First-principles data

| crystal | symmetry | theory | result |
|---|---|---|---|
| orthorhombic Ni$_3$Zn | Pmmn, No. 59 | DFT (r2SCAN) | mean atoms-in-molecules (AIM) charge on Ni -0.09 e; mean atoms-in-molecules (AIM) charge on Zn 0.28 e |
| BaMgZnAl2 | Imm2 | DFT (r2SCAN) | mean atoms-in-molecules (AIM) charge on Ba 1.16 e; mean atoms-in-molecules (AIM) charge on Mg 1.36 e; mean atoms-in-molecules (AIM) charge on Zn -1.29 e; mean atoms-in-molecules (AIM) charge on Al -0.61 e |
| HfNbMoAl | F-43m | DFT (r2SCAN) | mean atoms-in-molecules (AIM) charge on Hf 1.15 e; mean atoms-in-molecules (AIM) charge on Nb 0.32 e; mean atoms-in-molecules (AIM) charge on Mo -1.14 e; mean atoms-in-molecules (AIM) charge on Al -0.33 e |
| Cs2NaTlAs2 | Ibam | r2SCAN+rVV10 | mean atoms-in-molecules (AIM) charge on Cs 0.69 e; mean atoms-in-molecules (AIM) charge on Na 0.80 e; mean atoms-in-molecules (AIM) charge on Tl 0.26 e; mean atoms-in-molecules (AIM) charge on As -1.23 e |
| monoclinic Ni$_3$IrZn | P2$_1$/c, No. 14 | DFT (r2SCAN) | mean atoms-in-molecules (AIM) charge on Ni 0.06 e; mean atoms-in-molecules (AIM) charge on Ir -0.59 e; mean atoms-in-molecules (AIM) charge on Zn 0.40 e |
| BaBi2Ta2O9 | Cmc21 | DFT (r2SCAN) | mean atoms-in-molecules (AIM) charge on Ba 1.58 e; mean atoms-in-molecules (AIM) charge on Bi 1.98 e; mean atoms-in-molecules (AIM) charge on Ta 3.01 e; mean atoms-in-molecules (AIM) charge on O -1.28 e |
| C8H18O12U | P-1 | r2SCAN+rVV10 | mean atoms-in-molecules (AIM) charge on U 3.09 e; mean atoms-in-molecules (AIM) charge on H 0.27 e; mean atoms-in-molecules (AIM) charge on C 0.80 e; mean atoms-in-molecules (AIM) charge on O -1.20 e |
| Zr2PdN | Cmcm | DFT (r2SCAN) | mean atoms-in-molecules (AIM) charge on Zr 1.61 e; mean atoms-in-molecules (AIM) charge on Pd -1.25 e; mean atoms-in-molecules (AIM) charge on N -1.97 e |
| hexagonal SrPd$_2$Al$_3$ | P6/mmm, No. 191 | DFT (r2SCAN) | mean atoms-in-molecules (AIM) charge on Sr 1.35 e; mean atoms-in-molecules (AIM) charge on Pd -2.19 e; mean atoms-in-molecules (AIM) charge on Al 1.01 e |
| Sr3CaFe4O12 | P4/mmm | r2SCAN+U | mean atoms-in-molecules (AIM) charge on Sr 1.63 e; mean atoms-in-molecules (AIM) charge on Ca 1.65 e; mean atoms-in-molecules (AIM) charge on Fe 1.97 e; mean atoms-in-molecules (AIM) charge on O -1.20 e |
| Cu2GeTeSe2 | Imm2 | DFT (r2SCAN) | mean atoms-in-molecules (AIM) charge on Cu 0.38 e; mean atoms-in-molecules (AIM) charge on Ge 0.69 e; mean atoms-in-molecules (AIM) charge on Te -0.22 e; mean atoms-in-molecules (AIM) charge on Se -0.62 e |
| triclinic FeAuCl$_5$ | P$\bar{1}$, No. 2 | r2SCAN+U+rVV10 | mean atoms-in-molecules (AIM) charge on Fe 1.60 e; mean atoms-in-molecules (AIM) charge on Au 0.71 e; mean atoms-in-molecules (AIM) charge on Cl -0.46 e |
| Y2NiSi3 | Fmmm | DFT (r2SCAN) | mean atoms-in-molecules (AIM) charge on Y 1.70 e; mean atoms-in-molecules (AIM) charge on Ni -1.05 e; mean atoms-in-molecules (AIM) charge on Si -0.78 e |
| tetragonal CaIrN | P4$_2$/mmc, No. 131 | DFT (r2SCAN) | mean atoms-in-molecules (AIM) charge on Ca 1.48 e; mean atoms-in-molecules (AIM) charge on Ir -0.14 e; mean atoms-in-molecules (AIM) charge on N -1.34 e |
| Tm3Ni13B2 | P6/mmm | DFT (r2SCAN) | mean atoms-in-molecules (AIM) charge on Tm 1.65 e; mean atoms-in-molecules (AIM) charge on Ni -0.33 e; mean atoms-in-molecules (AIM) charge on B -0.32 e |
| tetragonal NbRh$_5$Ga$_4$ | P4/mmm, No. 123 | DFT (r2SCAN) | mean atoms-in-molecules (AIM) charge on Nb 1.12 e; mean atoms-in-molecules (AIM) charge on Rh -0.76 e; mean atoms-in-molecules (AIM) charge on Ga 0.67 e |